Simulation summary

| Compound | Space group | System | Functional | Frequency ω at which the normalized cumulative κ_L reaches 50% [cm^-1] | Frequency ω at which the normalized cumulative κ_L reaches 90% [cm^-1] |
|---|---|---|---|---|---|
| monazite-type CaSO4 | P21/c | at 300 K | r2SCAN meta-GGA | 71 | 215 |
| tetragonal TaMoN | No. 129 | at 300 K | r2SCAN meta-GGA | 119 | 201 |
| triclinic SnV3O8 | No. 1 | at 300 K | r2SCAN+U | 80 | 220 |
| orthorhombic GdCuO3 | No. 62 | at 600 K | r2SCAN meta-GGA | 64 | 220 |
| tetragonal NaPb2LaS4 | No. 139 | at 300 K | r2SCAN+rVV10 | 42 | 159 |
| orthorhombic BaCa2(CO3)2F2 | No. 63 | at 600 K | r2SCAN meta-GGA | 58 | 353 |
| tetragonal Ca2YW2O8(AsO4) | No. 88 | at 600 K | r2SCAN meta-GGA | 63 | 367 |
| thorutite (thorium titanate) | - | at 300 K | r2SCAN meta-GGA | 46 | 341 |
| BaZnS2 | Pnma | at 300 K | r2SCAN+rVV10 | 65 | 187 |
| orthorhombic Na2AgAs | No. 63 | at 300 K | r2SCAN meta-GGA | 42 | 123 |
| triclinic SnBSe3 | No. 1 | at 300 K | r2SCAN+rVV10 | 23 | 82 |
| cubic MgTiIrGa | No. 216 | at 300 K | r2SCAN meta-GGA | 56 | 116 |